According to G₀W₀@r2SCAN, with spin-orbit coupling where it matters, averaged at 300 K, over all directions, CdZnGe₂P₄ (#82) has an average electron effective mass me* from G0W0 of 0.258 m_0.